Calculated properties

Formula & Space group & Functional & Remark & Result \\
\hline
B8 AlAs & - & GFN1-xTB (tight binding) & doubtful: it relaxed to a cell whose proportions differ from the given one's by over 8% & cell volume 66.96 Å³; number of formula units Z 2 \\
Y3GaN4 & P-43m & PET-MAD-S 1.6 (machine-learned potential) & - & unit cell volume 131.0 Å³; number of atoms in the cell 8 \\
Pb₂ZrSnO₆ & P4/mmm, no. 123 & GGA-PBEsol & - & unit cell volume (10 atoms) 137.9 Å³ \\
Ac₂BiI & R3̄m, no. 166 & r²SCAN & - & conventional cell volume (hexagonal axes, 12 atoms) 476.0 Å³; volume per atom 39.67 Å³ \\
SrPbTi₂O₆ & P4/mmm, no. 123 & PET-OMAD-S (machine-learned potential) & - & cell volume 119.1 Å³; number of atoms in the cell 10; volume per atom 11.91 Å³ \\
TiIrSn & Cm, no. 8 & r²SCAN & - & cell volume (12 atoms) 225.1 Å³; volume per atom 18.76 Å³ \\
Sn2CGe & P-4m2 & GGA-PBEsol & - & volume of the conventional unit cell 86.59 Å³; number of atoms in the cell 4 \\
Na2CeNpBr8 & P-1 & r²SCAN+U & - & unit cell volume 418.0 Å³; number of formula units Z 1 \\